DFT (r2SCAN) run on Ag6Au2Sb (Immm, #71) finished: volume of the conventional unit cell = 329.8 Å³, number of formula units Z = 2
SevenNet-l3i5 (machine-learned potential) run on Co9Ni2FeN3 (P-3m1, #164) finished: volume of the conventional unit cell = 154.4 Å³, number of formula units Z = 1, volume per atom = 10.29 Å³
DFT-PBEsol run on PbBaH6 (R-3m, #166) finished: volume of the conventional unit cell (hexagonal axes, Z = 3) = 316.0 Å³
PET-OMat-S (machine-learned potential) run on thallium (P63/mmc, #194) finished: volume of the conventional unit cell = 63.07 Å³, number of atoms in the cell = 2
DFT (LDA) run on TeBiI (P3m1) finished: volume of the conventional unit cell = 108.5 Å³, number of atoms in the cell = 3, volume per atom = 36.16 Å³
DFT (r2SCAN) run on NiTa5 (C2/m, #12) finished: volume of the conventional unit cell (12 atoms) = 202.3 Å³
r2SCAN+rVV10 run on Sn2Rb2O3 (R-3m, #166) finished: volume of the conventional unit cell (hexagonal axes) = 475.2 Å³, number of atoms in the cell = 21
MACE-MPA-0 (machine-learned potential) run on Ni2ZrLa (Amm2, #38) finished: volume of the conventional unit cell (Z = 2) = 157.4 Å³
DFT (r2SCAN) run on IrAg2Ca2O6 (C2/m, #12) finished: volume of the conventional unit cell (22 atoms) = 356.0 Å³
SevenNet-0 (machine-learned potential) run on Au2Mn (I4/mmm, #139) finished: volume of the conventional unit cell = 102.5 Å³, number of atoms in the cell = 6
DFT (r2SCAN) run on Fe2Co3Sn (P-3m1) finished: volume of the conventional unit cell = 76.32 Å³, number of formula units Z = 1
DFT-PBEsol run on MgCa3Se4 (P-43m, #215) finished: volume of the conventional unit cell (Z = 1) = 257.9 Å³, volume per atom = 32.24 Å³